{"compound": "AlN", "method": "AFQMC on cohesion (against r2SCAN)", "auxiliary-field quantum Monte Carlo correction to the cohesive energy [eV per atom]": 0.03}